Computed values

Ca₃B₂N₄ (space group Pnnm), Be_B, Wyckoff site 8h, x = 0.24, y = 0.0, z = 0.26 | r2SCAN with HSE06 band edges (remark: further charges may be stable) | zero-phonon transition energy for electron capture by the q = 0 defect: 2.57 eV | structural relaxation energy after a defect of charge 0 captures an electron: 0.70 eV | average phonon energy for electron capture in charge state 0: 62 meV | lower-bound estimate of the Huang–Rhys parameter S for electron trapping in charge state 0: 11.3 | classical barrier for nonradiative electron capture in the 0 charge state: 1.23 eV | vertical emission energy for radiative electron capture by the 0 state: 1.86 eV
Sn₂MgO₃ (space group Pnma), V_O, multiplicity 4, Wyckoff letter c, fractional position 0.09, 0.25, 0.05 | r2SCAN with HSE06 band edges (remark: further charges may be stable) | zero-phonon transition energy for electron capture by the q = +1 defect: 1.07 eV | structural relaxation energy after a defect of charge +1 captures an electron: 0.47 eV | average phonon energy for electron capture in charge state +1: 40 meV | lower-bound estimate of the Huang–Rhys parameter S for electron trapping in charge state +1: 11.8 | classical barrier for nonradiative electron capture in the +1 charge state: 0.19 eV | vertical emission energy for radiative electron capture by the +1 state: 0.60 eV